DFT results

BaPa2F11 in #72 | r²SCAN | volume 20.2 A^3/atom
LaY2Te3 in #71 | r²SCAN+rVV10 | volume 30.5 A^3/atom
Hf2Mo3Cr in #166 | WC | volume 16.9 A^3/atom
Sc2HfZr in R3m | r²SCAN | volume 23.5 A^3/atom